{"compound": "C5MoSi2Ta2", "space_group": "P3m1, no. 156", "method": "PBEsol", "formation energy [eV atom⁻¹]": 0.15}
{"compound": "Mo8NbTa3", "space_group": "Immm, no. 71", "method": "r²SCAN", "formation energy [eV atom⁻¹]": -0.16}
{"compound": "Al3LiMg2Te7", "space_group": "C2, no. 5", "method": "r²SCAN", "formation energy [eV atom⁻¹]": -0.79}
{"compound": "HfMg4Pt15", "space_group": "P4/mmm, no. 123", "method": "r²SCAN", "formation energy [eV atom⁻¹]": -0.74}
{"compound": "Mg6S8Sn", "space_group": "Fm-3m, no. 225", "method": "PBEsol", "formation energy [eV atom⁻¹]": -1.29}
{"compound": "BBr6Tl3", "space_group": "Cmc21, no. 36", "method": "r²SCAN+rVV10", "formation energy [eV atom⁻¹]": -0.75}
{"compound": "Ge4Sn2STe5", "space_group": "P3m1", "method": "optB88-vdW", "remark": "doubtful: it includes the strain energy of another functional's geometry", "formation energy [eV atom⁻¹]": -0.21}
{"compound": "C2Mo3", "space_group": "R-3c, no. 167", "experimental value": "C2Mo3 (phase not stated): formation enthalpy -0.133 eV/atom", "method": "r²SCAN", "formation energy [eV atom⁻¹]": -0.07}